DFT results

We ran r2SCAN with HSE06 band edges on a Nd antisite on the Mo site (Nd_Mo) in RbNdMo₂O₈ in Pbcn, no. 60 (in the growth that favours it most) and found that its defect formation energy E^f for a mid-gap Fermi level is 4.14 eV. We ran r2SCAN on Ca₂PdZn₃ in R3̄m, no. 166 and found that its density of states at the Fermi level is 0.55 per eV per atom. When a substitutional C impurity at the P site (C_P) in cubic GaP is calculated with r2SCAN with HSE06 band edges, the ε(0/−) − Ev is 0.06 eV and the Ec − ε(0/−) is 2.21 eV. Experiment gives GaP (F-43m) a defect level above the valence band of 0.054 eV (for C, acceptor). Experiment gives GaP (zincblende, F-43m) a defect level above the valence band of 0.0543 eV (for C, shallow acceptor, P site). When C₁₇H₁₈ClNO in P1̄, no. 2 is calculated with r2SCAN+rVV10, the hole effective mass along [001] is 4.1 m_e. We ran r2SCAN on Ti₂Pt₉Cu in P4/mmm, no. 123 (remark: metallic, and in good metals electrons carry most of the heat) and found that its bulk modulus divided by modulus of rigidity is 2.56, its compressional wave velocity is 4.62 km s⁻¹, its transverse sound velocity is 2.34 km s⁻¹, its average elastic wave velocity vm is 2.63 km s⁻¹, its Debye temperature TD is 318 K and its theoretical minimum κL is 0.86 W m-1 K-1. We ran r2SCAN+SOC on HfMo2Fe9 in R-3m and found that its spin magnetization μ₀M is 1.53 T. When Ba2Pt2Al in C2/c is calculated with r2SCAN, the net spin moment is 0.00 μB per atom. We ran r2SCAN on CrMnCoSi in F4̄3m, no. 216 and found that its volume-specific absorption cross-section σ_abs/V of a small sphere in H₂O (400–700 nm) is 6.2 μm²/μm³ and its volume-specific absorption cross-section σ_abs/V of a small sphere in H₂O (700–1350 nm) is 3.0 μm²/μm³. When C₁₃H₁₆O₃ in P2₁, no. 4 is calculated with r2SCAN+rVV10, the atomic volume is 8.4 Å^3/atom. When MnPtCl₆ in C2, no. 5 is calculated with r2SCAN+U+rVV10 shifted to the HSE06 gap, the refractive index at 589 nm at 35° to the c axis is 2.14, the refractive index at 589 nm in a direction 15° from the a axis is 2.20 and the index of refraction along b at a wavelength of 589 nm is 2.20. We ran r2SCAN on KZn4P3 in R-3m and found that its average Bader charge of K is 0.78 e, its average Bader charge of Zn is 0.65 e and its average Bader charge of P is -1.13 e. When FeTaO₄ in P2₁/c, no. 14 is calculated with r2SCAN+U, the atomic volume is 11.2 Å^3/atom. When CeIn3 in Pm-3m (on the r2SCAN structure) is calculated with RPA (remark: from fcc In), the formation energy from the elements is -0.50 eV atom⁻¹. In the lab, it shows a formation enthalpy of -47.88 kcal/mol (AuCu3 type, 298 K, DTA). When an interstitial Ni atom (Niᵢ) in hafnium-silicon-oxygen glass (16.7 at.% Hf, 16.7 at.% Si and 66.7 at.% O) is calculated with HSE06 (remark: this method failed its lab check; a learned potential made the glass), the std. dev. of the +2/+1 charge transition level (above VBM, over sites) is 0.40 eV and the std. dev. of the +1/0 charge transition level (above VBM, over sites) is 0.41 eV. We ran r2SCAN+rVV10 on C₁₀H₁₆B₂N₂O₂ in C2/c, no. 15 and found that its electric field gradient (EFG) Vzz at boron nuclei is 2.72 ×10²¹ V/m², its EFG asymmetry parameter η at the B site is 0.83, its magnitude of e²qQ/h at the B site is 2.67 MHz, its frequency of the uppermost B NQR line is 1.48 MHz, its electric field gradient (EFG) Vzz at oxygen nuclei is 14.3 ×10²¹ V/m² and its EFG asymmetry parameter η at the O site is 0.10. When a Te monovacancy (V_Te) in Cd₄TeSe₃ in P4̄3m, no. 215 (in the growth that favours it most) is calculated with r2SCAN+rVV10 with HSE06 band edges, the defect formation energy E^f for a mid-gap Fermi level is 1.38 eV.